Calculated properties

* C2Ca2Ni [C2/c]: DFT-HSE06 calculated bandgap energy 0.00 eV
* BiCuNiO4 [Imma]: r2SCAN+U logarithmic volume derivative of the magnetic moment 0.34, K 130 GPa
* melt-quenched amorphous Sb18As8Te47Se27: r2SCAN with HSE06's shift (remark: a learned potential made the glass; this method failed a lab check: Tauc gap, between like materials) calculated optical band gap E_g from the Tauc plot 0.753 eV
* F6MgMnSn [P312]: DFT-HSE06 calculated smallest direct gap 5.07 eV, calculated E_g (with SOC) 4.47 eV
* Ac3Na4S8Sc [R-3m]: r2SCAN+rVV10 energy above hull (E_hull) 57 meV/atom, energy of cohesion 4.84 eV per atom, volumetric mass density 4.42 g/cc, spin-orbit-corrected formation energy per atom -2.033 eV per atom
* GaNbO4 [P21212]: DFT-r2SCAN formation enthalpy -2.50 eV per atom
* SnGe2SiS8 [P-4], on the lattice of SnGe2SiSe8: DFT-PBEsol softest optical mode frequency at q = 0 (negative if unstable) 44.32 cm^-1
* VTe2/1L BiOI: r2SCAN+rVV10 with HSE06 band edges (remark: this method failed a lab check: a barrier's change between two contacts, against spectra) p-type SBH 2.046 eV